Calculated properties

tetragonal BeCu$_2$SiS$_4$ (I$\bar{4}$2m), silicon-site vacancy, at the chemical potential limit most favorable to the defect
functional: r²SCAN with HSE06 band edges
remark: further charges may be stable
formation energy with Fermi level in mid gap: 3.16 eV

orthorhombic LiCsSO$_4$ (Pnma), magnesium replacing lithium, at the chemical potential limit most favorable to the defect
functional: r²SCAN with HSE06 band edges
remark: The perfect crystal gains by a distortion that a defect or a carrier set off in another calculation, so it is probably unstable at 0 K, and these numbers are for the undistorted form
formation energy with Fermi level in mid gap: 0.78 eV

Y2(CO3)3 (I213), interstitial Cu, in the growth that favours it most
functional: r²SCAN with HSE06 band edges
remark: further charges may be stable
formation energy with Fermi level in mid gap: 1.86 eV

trigonal Pt$_2$TlSe$_3$ (P$\bar{3}$m1), arsenic replacing selenium, at the chemical potential limit most favorable to the defect
functional: r²SCAN with HSE06 band edges
formation energy with Fermi level in mid gap: 0.55 eV

rhombohedral MgCsH$_3$ (R$\bar{3}$m), lithium replacing magnesium, 6c site (0, 0, 0.38), in equilibrium with the host's decomposition products
functional: r²SCAN with HSE06 band edges
formation energy with Fermi level in mid gap: 1.20 eV

tetragonal ZnLaSbO (P4/nmm), lanthanum on the zinc site, at the chemical potential limit most favorable to the defect
functional: r²SCAN with HSE06 band edges
formation energy with Fermi level in mid gap: 2.88 eV

CaLaAgTe3 (P21/m), V on Ca's site, in the growth that favours it most
functional: r²SCAN+rVV10 with HSE06 band edges
remark: further charges may be stable
formation energy with Fermi level in mid gap: 0.52 eV

anti-CdCl2-type Cs$_2$O, lithium at an interstitial site, at the chemical potential limit most favorable to the defect
functional: r²SCAN+rVV10 with HSE06 band edges
formation energy with Fermi level in mid gap: 0.14 eV

wurtzite AlN (P6$_3$mc), chromium at an interstitial site, at the chemical potential limit most favorable to the defect
functional: r²SCAN with HSE06 band edges
formation energy with Fermi level in mid gap: 6.43 eV

rock salt MgSe (Fm$\bar{3}$m), lithium replacing magnesium, at the chemical potential limit most favorable to the defect
functional: r²SCAN with HSE06 band edges
remark: further charges may be stable
formation energy with Fermi level in mid gap: -0.22 eV

orthorhombic VCa$_2$O$_4$Cl (Pbcm), chlorine-site vacancy, at the chemical potential limit most favorable to the defect
functional: r²SCAN with HSE06 band edges
remark: further charges may be stable
formation energy with Fermi level in mid gap: -0.66 eV

hexagonal GaSr$_3$N$_3$ (P6$_3$/m), hydrogen at an interstitial site, at the chemical potential limit most favorable to the defect
functional: r²SCAN with HSE06 band edges
formation energy with Fermi level in mid gap: -0.24 eV